First-principles data

r2SCAN meta-GGA gives a (101) slab of paolovite (Pd2Sn) (Sn termination above Pd and 2 Pd) an outward displacement of the outermost Sn atoms relative to the slab centre of -0.10 angstrom.
r2SCAN meta-GGA gives the (010) surface of Mn3Pd7 [C2/m] (ending in Mn3Pd7 over Mn3Pd7) an outward displacement of the outermost Mn atoms relative to the slab centre of -0.04 angstrom and an outward displacement of the outermost Pd atoms relative to the slab centre of -0.02 angstrom.
r2SCAN meta-GGA predicts that hexagonal Ga2S3 (10-10) (Ga termination above Ga3S6) has an outward displacement of the outermost Ga atoms relative to the slab centre of -0.56 angstrom.
r2SCAN meta-GGA predicts that the (0001) surface of In6TeO12 [R-3] (ending in 3 O over 3 O and 3 In) has an outward displacement of the outermost O atoms relative to the slab centre of -0.12 angstrom.
r2SCAN meta-GGA predicts that the (110) surface of HgF2 [Fm-3m] (ending in half a plane of HgF2 over HgF2) has an outward displacement of the outermost F atoms relative to the slab centre of 0.26 angstrom and an outward displacement of the outermost Hg atoms relative to the slab centre of 0.17 angstrom.
r2SCAN meta-GGA predicts that GeO4Zr (110) [I4_1/amd] (2 O termination above ZrGe) has an outward displacement of the outermost O atoms relative to the slab centre of 0.08 angstrom.
r2SCAN meta-GGA predicts that PtSrZn (001) [Pnma] (Sr termination above Pt) has an outward displacement of the outermost Sr atoms relative to the slab centre of 0.10 angstrom.
r2SCAN+rVV10 gives Ba2ClP7 (100) [P2_1/m] (Cl termination above Ba and 2 P) an outward displacement of the outermost Cl atoms relative to the slab centre of -0.24 angstrom.
r2SCAN meta-GGA gives As2Fe2Sr (103) [I4/mmm] (Fe termination above As) an outward displacement of the outermost Fe atoms relative to the slab centre of -0.32 angstrom.
r2SCAN meta-GGA gives Heusler Au2InY (100) [Fm-3m] (half a plane of Au termination above YIn) an outward displacement of the outermost Au atoms relative to the slab centre of -0.26 angstrom.
r2SCAN meta-GGA gives the (100) surface of Cu3(AsO4)2 [P-1] (ending in half a plane of Cu over O, O, Cu, O and As) an outward displacement of the outermost Cu atoms relative to the slab centre of -0.99 angstrom.
r2SCAN meta-GGA predicts that Ga9Pt2Y3 (123) [Immm] (2 Ga termination above Ga) has an outward displacement of the outermost Ga atoms relative to the slab centre of 0.01 angstrom.
r2SCAN meta-GGA predicts that the (112) surface of Mn4GaAl3 [Pmmm] (ending in Mn4GaAl3 over Mn4GaAl3) has an outward displacement of the outermost Al atoms relative to the slab centre of 0.12 angstrom, an outward displacement of the outermost Mn atoms relative to the slab centre of 0.03 angstrom and an outward displacement of the outermost Ga atoms relative to the slab centre of 0.13 angstrom.
r2SCAN meta-GGA gives Ag2F8Ru (001) [C2/m] (AgF2 termination above 2 F) an outward displacement of the outermost Ag atoms relative to the slab centre of -0.06 angstrom.
r2SCAN meta-GGA gives BrLuMoO4 (010) [P-1] (OBr termination above LuO) an outward displacement of the outermost O atoms relative to the slab centre of -0.17 angstrom and an outward displacement of the outermost Br atoms relative to the slab centre of 0.12 angstrom.
r2SCAN+rVV10 gives SrNi(CN)4·5H2O (11-2) [C2/m] (SrN2H2 termination above C2N2H3O2) an outward displacement of the outermost N atoms relative to the slab centre of 0.09 angstrom and an outward displacement of the outermost Sr atoms relative to the slab centre of -0.94 angstrom.